DFT results

MnNiRh4Ga2 (P4/mmm) was studied in r2SCAN + spin-orbit coupling, where its m_orb(Ni) for M ∥ c equals 0.083 μ_B and its Ni orbital magnetic moment (spin quantization axis along a) equals 0.085 μ_B.
half-Heusler MnCuSb was studied in r2SCAN + spin-orbit coupling, where its m_orb(Sb) for M ∥ c equals -0.002 μ_B.
Within r2SCAN + spin-orbit coupling, monoclinic C4H9FeN2O2S (C2/m) is found to have an orbital magnetic moment of iron with spins along [1 0 −0.08] of 0.004 μ_B and an orbital magnetic moment of iron with spins along [0.18 0 1] of 0.008 μ_B.
Within r2SCAN + spin-orbit coupling, tetragonal FeNi2Zn (P4/mmm) is found to have a m_orb(Ni) for M ∥ c of 0.031 μ_B and a Ni orbital magnetic moment (spin quantization axis along a) of 0.030 μ_B.
Within r2SCAN + spin-orbit coupling, orthorhombic Mo3Fe (Cmmm) is found to have an orbital magnetic moment of iron with spins along the b axis of 0.061 μ_B.
Within r2SCAN + spin-orbit coupling, tetragonal VFe5Si4 (P4/mmm) is found to have a m_orb(V) for M ∥ c of -0.002 μ_B and a V orbital magnetic moment (spin quantization axis along a) of -0.004 μ_B.
Hf2MnCoIr2Al2 (P-4m2) was studied in r2SCAN + spin-orbit coupling, where its Co orbital magnetic moment (spin quantization axis along a) equals 0.047 μ_B.
tetragonal TiTaNi14 (P4/mmm) was studied in r2SCAN + spin-orbit coupling, where its Ti orbital magnetic moment (spin quantization axis along a) equals -0.003 μ_B.
NbVS4 (Cmm2) was studied in r2SCAN + spin-orbit coupling, where its V orbital magnetic moment (spin quantization axis along a) equals -0.005 μ_B and its m_orb(V) for M ∥ c equals -0.007 μ_B.
orthorhombic CrCoAs (Pnma) was studied in r2SCAN + spin-orbit coupling, where its m_orb(Co) for M ∥ c equals 0.033 μ_B.
tetragonal V2Ru3Ga (P4/mmm) was studied in r2SCAN + spin-orbit coupling, where its m_orb(V) for M ∥ c equals 0.002 μ_B and its V orbital magnetic moment (spin quantization axis along a) equals -0.002 μ_B.
tetragonal AgMnF6 (I4/mmm) was studied in r2SCAN + spin-orbit coupling, where its m_orb(Ag) for M ∥ c equals 0.212 μ_B, its m_orb(Mn) for M ∥ c equals -0.018 μ_B, its Ag orbital moment for magnetization along [1 −1 0] equals 0.076 μ_B and its Mn orbital moment for magnetization along [1 −1 0] equals -0.020 μ_B.
Within r2SCAN + spin-orbit coupling, full-Heusler HfMnRh2 is found to have a Mn orbital magnetic moment (spin quantization axis along a) of 0.007 μ_B and a Rh orbital magnetic moment (spin quantization axis along a) of 0.021 μ_B.
Within r2SCAN + spin-orbit coupling, monoclinic VNi2Pd6 (C2/m) is found to have an orbital magnetic moment of nickel with spins along the b axis of 0.076 μ_B.
Within r2SCAN + spin-orbit coupling, Ni6Rh5Pt (Immm) is found to have a m_orb(Pt) for M ∥ c of 0.127 μ_B.
tetragonal TaV2Fe3 (P4/mmm) was studied in r2SCAN + spin-orbit coupling, where its m_orb(Ta) for M ∥ c equals -0.005 μ_B, its m_orb(V) for M ∥ c equals -0.018 μ_B and its V orbital magnetic moment (spin quantization axis along a) equals -0.026 μ_B.
Within r2SCAN + spin-orbit coupling, CrRu2Ir5 (Fmm2) is found to have a m_orb(Cr) for M ∥ c of 0.079 μ_B and a Cr orbital magnetic moment (spin quantization axis along a) of 0.054 μ_B.
Hf3Zr3FeAl2 (P-62m) was studied in r2SCAN + spin-orbit coupling, where its orbital magnetic moment of hafnium with spins along the b axis equals -0.002 μ_B and its orbital magnetic moment of iron with spins along the b axis equals 0.035 μ_B.
V3Fe (Pm-3n) was studied in r2SCAN + spin-orbit coupling, where its Fe orbital magnetic moment (spin quantization axis along a) equals 0.026 μ_B.
tetragonal SrCrRhP2 (I-4m2) was studied in r2SCAN + spin-orbit coupling, where its m_orb(P) for M ∥ c equals 0.002 μ_B and its P orbital magnetic moment (spin quantization axis along a) equals 0.002 μ_B.
Within r2SCAN + spin-orbit coupling, triclinic Na2Cu(SeO4)2 (P-1) is found to have an orbital magnetic moment of copper with spins along [1 −0.10 0.26] of 0.026 μ_B and an orbital magnetic moment of copper with spins along [−0.16 1 −0.34] of 0.027 μ_B.
Within r2SCAN + spin-orbit coupling, monoclinic SrCa2VF8 (P2/m) is found to have an orbital magnetic moment of vanadium with spins along the b axis of -0.029 μ_B.
Within r2SCAN + spin-orbit coupling, orthorhombic ZrCr2 (Cmcm) is found to have a Zr orbital magnetic moment (spin quantization axis along a) of -0.006 μ_B and a m_orb(Zr) for M ∥ c of 0.000 μ_B.
Fe2AlO4 (I-4m2) was studied in r2SCAN + spin-orbit coupling, where its m_orb(Fe) for M ∥ c equals 0.031 μ_B and its Fe orbital magnetic moment (spin quantization axis along a) equals 0.026 μ_B.